Simulation summary

Crystal; Space group; Case; Method; Remark; WF [eV]
ZrW2; Fd-3m; (331) surface; DFT-r2SCAN; -; 3.73
WNi4P16(001); C2/c; top layer P, then P and NiP; DFT-r2SCAN; -; 5.22
Fe4AlSi3(100); P4/mmm; top layer Fe2AlSi, then Fe2Si2; DFT-r2SCAN; -; 4.88
half-Heusler TiRhSb(110); F-43m; 6.4-Å-thick slab; DFT-r2SCAN; -; 4.22
Th3Al2C2(112); I4/mmm; -; DFT-r2SCAN; -; 2.85
Hf2Ti2N3(100); C2/m; top layer N, then Hf; DFT-r2SCAN; -; 5.13
β-Ti3Au(321); Pm-3n; -; DFT-PBEsol; -; 3.73
Ta2Be3(01-13); P-3m1; -; DFT-r2SCAN; -; 4.20
DyPtAu(101); Pnma; -; DFT-r2SCAN; -; 4.31
CoAl2TeO8; Cmmm; (100) surface, 9.2 Å film; DFT-r2SCAN; -; 6.89
LaNiSi2(11-20); R-3m; 3.9-Å-thick slab; DFT-r2SCAN; -; 3.76
ScCrC2; P63/mmc; (10-14) surface; DFT-r2SCAN; -; 3.41
Pt6Ga8Si(10-11); R-3; 11.7-Å-thick slab; DFT-r2SCAN; -; 4.74
TaCo3(100); I4/mmm; 5.4-Å-thick slab; DFT-r2SCAN; doubtful; 4.35
Ta3Nb5(110); P4/mmm; 4.6-Å-thick slab; DFT-HSE06; -; 4.48
Y4GaThS4(001); I4/m; -; DFT-PBEsol; -; 2.93